## MnCoCl3I [No. 1]
PET-OMat-S (machine-learned potential) results
remark: not the ground state
cell volume V (Z = 1): 203.6 Å³

## Mg7GeSe2S6 [No. 225]
r2SCAN+rVV10 results
unit-cell volume (Z = 4): 1187 Å³

## CuAu-ordered CuGaS2 [No. 115]
DFT (LDA) results
volume of the unit cell (4 atoms): 72.14 Å³
volume per atom: 18.03 Å³

## Zn2Sn2SbAs3 [C2]
r2SCAN+rVV10 results
cell volume V (16 atoms): 422.9 Å³
volume per atom: 26.43 Å³

## CaSnS2 [No. 166]
SevenNet-0 (machine-learned potential) results
volume of the conventional unit cell (hexagonal axes): 297.5 Å³
number of atoms in the cell: 12

## GaSeCl [No. 156]
HSE06+D3 results
unit-cell volume: 76.02 Å³
number of atoms in the cell: 3

## CaPd2PAs [No. 107]
DFT-r2SCAN results
cell volume: 177.6 Å³
number of formula units Z: 2
volume per atom: 17.76 Å³

## CuIn4AlS8 [No. 111]
DFT-r2SCAN results
conventional cell volume: 338.9 Å³
number of atoms in the cell: 14
volume per atom: 24.21 Å³

## tetragonal SrHfO3 [No. 140]
DFT-r2SCAN results
unit cell volume (Z = 4): 273.6 Å³

## ScFe5 [No. 191]
DFT-PBE results
unit cell volume (Z = 1): 79.68 Å³

## TiBi [P4/nmm]
r2SCAN+rVV10 results
volume of the unit cell (4 atoms): 96.96 Å³

## Ta2Ag [No. 129]
DFT-r2SCAN results
cell volume (Z = 2): 105.9 Å³
volume per atom: 17.65 Å³

## Mg2ScWO6 [No. 12]
DFT-PBEsol results
unit cell volume: 219.3 Å³
number of formula units Z: 2

## In4BPSb4 [No. 160]
PET-OMat-S (machine-learned potential) results
unit cell volume (hexagonal axes): 945.7 Å³
number of formula units Z: 3

## PtPdSi2 [No. 31]
PET-OMat-S (machine-learned potential) results
conventional cell volume (8 atoms): 121.7 Å³
volume per atom: 15.21 Å³

## GeSi2O6 [No. 21]
DFT-PBE results
volume of the conventional unit cell (18 atoms): 268.1 Å³
volume per atom: 14.89 Å³